PaAl2 [P63/mmc, #194] was studied in r²SCAN (remark: the magnetic order is undecided), where its net moment per formula unit equals 0.76 μB.
Within r2SCAN+rVV10, MnVSe3F [C2/m, #12] is found to have a total spin moment per formula unit of 5.00 μB.
MnCoNi2B4 [Pm, #6] was studied in WC, where its total spin moment per formula unit equals 0.43 μB.
Within r²SCAN, Ba2MnSeO6 [P4/mmm] (remark: not the ground state) is found to have a net magnetic moment of 3.26 μB/formula unit.
Within PBEsol, LuRuB2 [Pnma, #62] is found to have a net magnetic moment of 0.00 μB per formula unit.
CaY2Ge4O12 [Cmme, #67] was studied in r2SCAN+rVV10, where its total spin moment equals 0.00 μB/formula unit.
ScBi2FeO6 [R3, #146] was studied in mBJ (remark: another spin order may be lower), where its total spin moment per formula unit equals 5.0 μB.
Within r2SCAN+rVV10, SrZn4Se5 [P213] is found to have a magnetic moment of 0.00 μB/formula unit.
Within LDA, L10 NiPt [P4/mmm, #123] is found to have a net magnetic moment of 1.01 μB per formula unit.
Within r²SCAN, YPt2Zn4 [P42/mnm] is found to have a net moment per formula unit of 0.00 μB.
Within r2SCAN+rVV10, RhZn3Sb3 [Pnma, #62] is found to have a net moment of 0.00 μB/formula unit.
ThCuPO [P4/nmm] was studied in r2SCAN+rVV10, where its net moment equals 0.00 μB/formula unit.